Q: What does r2SCAN meta-GGA give for GaHgNi2 (P4_2/mmc)?
A: The volume of the unit cell is 219.4 Å³ and the number of atoms in the cell is 16.